First-principles data

* BaSrI3 in Cmc21, no. 36: r²SCAN+rVV10 relative mass loss Δm/m0 for the first I removal step 21.0 %